DFT results

When VCoPdPt (I-4m2) is calculated with r2SCAN with spin–orbit coupling, the orbital magnetic moment of platinum with spins along c is 0.031 μ_B.
When Co4Ca3P4 (I-43m, No. 217) is calculated with r2SCAN with spin–orbit coupling, the local orbital moment on Co for spin quantisation along the a axis is 0.011 μ_B.
When RuScBa2O6 (Fm-3m, No. 225) is calculated with r2SCAN with spin–orbit coupling, the orbital magnetic moment of oxygen with spins along c is 0.003 μ_B and the local orbital moment on O for spin quantisation along the a axis is 0.003 μ_B.
When ScNi2Rh (P4/mmm) is calculated with r2SCAN with spin–orbit coupling, the orbital magnetic moment of nickel with spins along c is 0.037 μ_B and the local orbital moment on Ni for spin quantisation along the a axis is 0.032 μ_B.
We ran r2SCAN with spin–orbit coupling on AuNi2FeN (P4/mmm, No. 123) and found that its orbital magnetic moment of gold with spins along c is 0.037 μ_B.
When Ga5CoV (P4/mmm, No. 123) is calculated with r2SCAN with spin–orbit coupling, the local orbital moment on V for spin quantisation along the a axis is -0.024 μ_B.
When CrV12Ge3 (Pmmm, No. 47) is calculated with r2SCAN with spin–orbit coupling, the Cr orbital moment for magnetization along the b axis is -0.014 μ_B.
When Au5MnY3 (R-3, No. 148) is calculated with r2SCAN with spin–orbit coupling, the orbital magnetic moment of manganese with spins along c is -0.010 μ_B and the local orbital moment on Mn for spin quantisation along the a axis is -0.015 μ_B.
We ran r2SCAN with spin–orbit coupling on Co8YLaB2 (P6/mmm, No. 191) and found that its orbital magnetic moment of lanthanum with spins along c is -0.015 μ_B, its orbital magnetic moment of yttrium with spins along c is -0.005 μ_B, its local orbital moment on La for spin quantisation along the a axis is -0.009 μ_B and its local orbital moment on Y for spin quantisation along the a axis is -0.006 μ_B.
When TcRb2Cl6 (Fm-3m, No. 225) is calculated with r2SCAN with spin–orbit coupling, the orbital magnetic moment of chlorine with spins along c is 0.003 μ_B and the local orbital moment on Cl for spin quantisation along the a axis is 0.003 μ_B.
We ran r2SCAN with spin–orbit coupling on GaPtNiTi (I-4m2, No. 119) and found that its local orbital moment on Ni for spin quantisation along the a axis is 0.022 μ_B.
When GaRhRuFe (F-43m, No. 216) is calculated with r2SCAN with spin–orbit coupling, the local orbital moment on Fe for spin quantisation along the a axis is 0.052 μ_B, the local orbital moment on Ru for spin quantisation along the a axis is -0.006 μ_B and the local orbital moment on Rh for spin quantisation along the a axis is 0.018 μ_B.